First-principles data

According to r2SCAN+U, Cr₅Ho₁₃Sb₆O₄₂ (P-1, triclinic) (remark: 4f moments left out; the magnetic order is undecided) has a magnetic moment per formula unit of 15.00 μB.
At the r2SCAN level, Sr₃NaSbO₆ (C2/c, monoclinic) shows a magnetic moment per formula unit of 0.00 μB.